Computed values

| crystal | symmetry | method | result |
|---|---|---|---|
| calcium bismuth fluoride (Ca₂BiF) | P2₁/c, no. 14 | r2SCAN+rVV10 | average vibrational frequency of the calcium atoms 170 cm-1; average vibrational frequency of the bismuth atoms 69 cm-1; average vibrational frequency of the fluorine atoms 277 cm-1 |
| intermetallic Ba₂MgBi₂ | Ibam, no. 72 | r2SCAN+rVV10 | pressure coefficient of the band gap dE_g/dP -46.6 meV/GPa; computed V(dE_g/dV) 1.46 eV; computed dE_g^dir/d ln V 1.46 eV; modulus of hydrostatic compression 31.4 GPa |